Computed values

formula; symmetry; method; result
SnGe5; P2_1/m; PBEsol; "volume of the unit cell 297.4 Å³; number of formula units Z 2"
NbW; I4_1/amd; PBE; "unit cell volume 270.9 Å³; number of formula units Z 8"
Ta3CoGa2C; Fd-3m; r²SCAN; "unit cell volume 1522 Å³; number of formula units Z 16; volume per atom 13.59 Å³"
rhombohedral BiAlO3; R3c; PBEsol; "unit cell volume (hexagonal axes) 329.9 Å³; number of formula units Z 6"
ordered Zr0.8Ti0.2N; R-3m; SevenNet-l3i5 (machine-learned potential); "volume of the unit cell (hexagonal axes) 352.7 Å³; number of atoms in the cell 30; volume per atom 11.76 Å³"
CuTiSn2Se5; Cmc2_1; r2SCAN+rVV10; "conventional cell volume (Z = 4) 835.9 Å³; volume per atom 23.22 Å³"
terbium; P6_3/mmc; optB86b-vdW; "unit-cell volume 183.2 Å³; number of atoms in the cell 6; volume per atom 30.54 Å³"
Ga2BAs2Sb; P3m1; PET-OMAD-S (machine-learned potential); volume of the unit cell (12 atoms) 253.4 Å³